Computed values

## rhombohedral InF₃ (011̄2)/HfO₂ (011) (Pbca)
r²SCAN+rVV10 results
work of separation: 1.33 J/m2
shortest film–substrate distance: 2.06 Å
interface dipole: 0.592 eV

## SiO₂ (001) (I4̄2d)/rhombohedral Ga₂O₃ (101̄1), lattice match 2
r²SCAN+rVV10 results
work of separation: 1.35 J/m2
shortest film–substrate distance: 1.65 Å
interface dipole: 0.288 eV

## tetragonal YSi₂ (001)/cubic CaTe (100)
r²SCAN+rVV10 results
remark: this method failed a lab check: work of separation
work of separation: 0.44 J/m2

## hexagonal Si₃N₄ (101̄0)/cubic BaF₂ (111)
r²SCAN+rVV10 results
work of separation: 1.40 J/m2
shortest film–substrate distance: 1.66 Å
interface dipole: 1.47 eV

## MoB₂ (011̄2)/AgMg (110) interface
r²SCAN+rVV10 results
work of separation: 2.58 J/m2
interfacial work of adhesion (bounded above by 2γ of the metal): 2.18 J/m2
Young's contact angle: 0 °
interfacial distance: 1.75 Å

## LiNbO₃ (112̄0)/Mo (110) interface
r²SCAN+rVV10 results
remark: this method failed a lab check: a work of adhesion's change between two substrates
work of separation: 2.19 J/m2
interfacial work of adhesion (bounded above by 2γ of the metal): 2.19 J/m2
Young's contact angle: 111 °

## tetragonal AgInSe₂ (101)/monoclinic CuNbO₃ (110)
r²SCAN+rVV10 results
work of separation: 0.54 J/m2
shortest film–substrate distance: 2.15 Å
interface dipole: -0.24 eV

## cubic NaF (100)/cubic HfO₂ (111)
r²SCAN+rVV10 results
work of separation: 0.642 J/m2
shortest film–substrate distance: 2.11 Å
interface dipole: -2.00 eV

## orthorhombic La₂TiO₅ (001)/cubic Cu₃TaS₄ (110)
r²SCAN+rVV10 results
work of separation: 1.12 J/m2
shortest film–substrate distance: 1.87 Å

## In(101) on Sc2Si2O7(110) (thortveitite structure)
r²SCAN+rVV10 results
remark: this method failed a lab check: a work of adhesion's change between two substrates
work of separation: 0.40 J/m2
interfacial work of adhesion (bounded above by 2γ of the metal): 0.40 J/m2
Young's contact angle: 103 °

## Imma SiB3(100) on Pn-3m Cu2O(110), fit 2
r²SCAN+rVV10 results
work of separation: 3.23 J/m2
shortest film–substrate distance: 1.43 Å
interface dipole: 0.842 eV

## cubic TiN (100)/α2-Ti₃Al (0001), lattice match 2
r²SCAN+rVV10 results
work of separation: 2.72 J/m2
shortest film–substrate distance: 2.09 Å
work function of TiN minus that of Ti₃Al: -1.53 eV

## Sr-ended SrSnO₃ (010)/Au (111) interface
r²SCAN+rVV10 results
remark: this method failed a lab check: a work of adhesion's change between two substrates
work of separation: 0.770 J/m2
interfacial work of adhesion (bounded above by 2γ of the metal): 0.771 J/m2
Young's contact angle: 112 °

## Ta(110) on HfN(001) (rock salt structure)
r²SCAN+rVV10 results
work of separation: 3.31 J/m2
interfacial work of adhesion (bounded above by 2γ of the metal): 3.31 J/m2
Young's contact angle: 81 °
interfacial distance: 2.23 Å

## cubic ScAl₃ (110)/orthorhombic MoP₂ (111)
r²SCAN+rVV10 results
work of separation: 2.52 J/m2
shortest film–substrate distance: 2.34 Å
work function of ScAl₃ minus that of MoP₂: -1.36 eV

## I4/mmm WSi2(110) on P63/mmc BN(0001)
r²SCAN+rVV10 results
remark: this method failed a lab check: work of separation
work of separation: 0.45 J/m2

## Pm-3m NdCd(110) on Immm Na2PtO2(001)
r²SCAN+rVV10 results
remark: this method failed a lab check: work of separation
work of separation: 0.85 J/m2

## P63/mmc Ti2AlC(0001) on Ia-3 Dy2O3(110)
r²SCAN+rVV10 results
remark: this method failed a lab check: work of separation
work of separation: 1.82 J/m2

## Ni(001) on VN(110) (rock salt structure)
r²SCAN+rVV10 results
work of separation: 3.94 J/m2
interfacial work of adhesion (bounded above by 2γ of the metal): 3.94 J/m2
Young's contact angle: 69 °
interfacial distance: 1.69 Å

## Cmc21 Sr2Nb2O7(010) on I4/mmm Sr2TiO4(001)
r²SCAN+rVV10 results
work of separation: 1.07 J/m2
shortest film–substrate distance: 2.47 Å
interface dipole: 1.14 eV

## α-BiNbO₄ (010)/rhombohedral MgB₉N (0001)
r²SCAN+rVV10 results
work of separation: 1.81 J/m2
shortest film–substrate distance: 1.45 Å
interface dipole: -2.18 eV

## R-3m Sr2NI(0001) on R-3c Al2O3(0001)
r²SCAN+rVV10 results
work of separation: 0.269 J/m2
shortest film–substrate distance: 2.93 Å
interface dipole: -1.01 eV

## orthorhombic BeSiN₂ (010)/tetragonal SnO₂ (100), lattice match 2
r²SCAN+rVV10 results
work of separation: 2.21 J/m2
shortest film–substrate distance: 1.57 Å
interface dipole: -0.457 eV

## cubic ThN (100)/cubic HfW₂ (100)
r²SCAN+rVV10 results
work of separation: 3.44 J/m2
shortest film–substrate distance: 2.08 Å
work function of ThN minus that of HfW₂: -1.56 eV